{"compound": "SrCeMoN4", "space_group": "#11", "method": "r²SCAN shifted to the HSE06 gap", "calculated E_onset − E_g [eV]": 0.00, "energy at which direct absorption first reaches 10 per micrometre [eV]": 2.50, "direct-transition absorption coefficient α(589 nm) [per μm]": 0.00, "theoretical maximum power conversion efficiency of a 0.5 μm thick solar cell from direct absorption [%]": 16.8}